CaAgP (P-62m), (11-20) surface, ending in Ag over 2 Ag by r2SCAN -> work function 4.2 eV
ReZr₈ (001) surface (C2/m) by r2SCAN -> work function 3.1 eV
Al₂MnGe, (001) surface slab, roughly 8 angstroms thick, using the ordered phase's crystallographic axes, outermost aluminum atoms replaced by indium by r2SCAN (remark: doubtful) -> work function 4.1 eV
PtRhSr (101) surface (Imma), half a plane of Rh termination above Sr by r2SCAN -> work function 2.3 eV
Al₄Ta₂C₅ (0001) surface (R3̄m) by r2SCAN -> work function 3.7 eV
InPdPtY (110) surface (F4̄3m), 7.1 Å slab by TM -> work function 3.8 eV
RuPuB₂ (001) surface (Pnma), Ru termination above Pu by r2SCAN -> work function 3.1 eV
Nb₅Sr₂O₉ (101) surface (P4/mmm), 2 O termination above Nb₂O₂ by r2SCAN -> work function 3.7 eV
Sr8Rh5 (Pm-3m), (110) surface, ending in Sr4Rh3 over Sr4Rh2 by r2SCAN -> work function 2.8 eV
Ga₃Pt₂Mg₄ (001) surface (C2/m), 10.9 Å slab by LDA -> work function 3.4 eV
Al₅CuRu₄ (101) surface (P4/m), 11.0 Å slab by PBEsol -> work function 4.3 eV
SnCoTh (101̄0) surface (P6̄2m), Sn termination above Co by r2SCAN -> work function 4.4 eV
Rh₄MnHf₅ (101) surface (P4/mmm), 9.4 Å slab by HSEsol -> work function 3.7 eV
MgScCu2, (10-10) film, about 11 Å thick (on the ordered crystal's own axes), with Au for the outermost Cu by HISS+SOC -> work function 4.1 eV
Ti4C3N (R-3m), (0001) surface, ending in half a plane of N over Ti by r2SCAN -> work function 5.2 eV
Ga₂In₄Sr₃ (010) surface (C2/m), 7.3 Å slab by r2SCAN+SOC -> work function 3.5 eV
Mo₃WNb₄ (001) surface (P4/mmm), Mo termination above Nb and W by r2SCAN -> work function 3.8 eV
ZnAg₂ (101) surface (I4/mmm), Ag termination above Zn by r2SCAN -> work function 4.2 eV
SnZn₂SiAs₄ (101) surface (I4̄), As termination above Zn by r2SCAN -> work function 5.0 eV
ZrMo2Al4 (I4/mmm), (321) surface by r2SCAN -> work function 4.1 eV
LaSn3 (R-3m), (0001) surface by LDA -> work function 3.9 eV
Ni₂Pd₃Co₂ (112̄0) surface (R3m), 6.5 Å slab by PBEsol -> work function 4.6 eV
Sc₅Te₆ (131) surface (C2/m) by r2SCAN+rVV10 -> work function 3.6 eV
SnZnLa (0001) surface (P6₃/mmc), half a plane of La termination above Sn by r2SCAN -> work function 1.8 eV
Al₃NiNb₂ (101̄1) surface (P6₃/mmc), Nb termination above NbAl by r2SCAN -> work function 3.9 eV
NbThSi₃ (202̄1) surface (P6₃/mmc) by r2SCAN -> work function 3.8 eV
Ta₃S₅ (11̄3) surface (P1), 2 S (out of 5 S) termination above 5 Ta by r2SCAN -> work function 4.9 eV
AuZrHf (001) surface (I4mm), half a plane of Au termination above Hf by r2SCAN -> work function 4.6 eV
InPd₂Zr, (110) surface slab, roughly 7 Å in thickness, outermost In sites occupied by Pb by PBEsol -> work function 4.1 eV
SnCu₄Mn (111) surface (F4̄3m), Sn termination above Cu by r2SCAN -> work function 4.7 eV
CuAgW (110) surface (I4mm), 13.5 Å slab by PBEsol -> work function 4.6 eV
NiCo₃Mn₃Hf (011̄2) surface (R3̄m) by r2SCAN -> work function 4.1 eV